Simulation summary

| Formula | Symmetry | System | Functional | Result |
|---|---|---|---|---|
| Cu2SiSe2S | Cmc21, orthorhombic | at T = 300 K | r2SCAN | 50% quantile of the κ_L-weighted phonon frequency distribution for a 100 nm grain size 41 1/cm; 90% quantile of the κ_L-weighted phonon frequency distribution for a 100 nm grain size 90 1/cm |
| YAg2Cl5 | C2/c, monoclinic | - | r²SCAN+rVV10 shifted to the HSE06 gap | long-wavelength index of refraction 1.87; optical dielectric constant 3.51; real part of the complex refractive index at 589 nm 1.91; Δn (long-wavelength limit) 0.047; optical birefringence at 589 nm 0.053; Abbe coefficient 32 |